Simulation summary

Calculations on TaRh2 [#65] with r2SCAN meta-GGA yield a unit cell volume (12 atoms) of 178.7 Å³.
Calculations on GaBiO4 [#152] with SevenNet-0 (machine-learned potential) yield a cell volume V (18 atoms) of 289.5 Å³.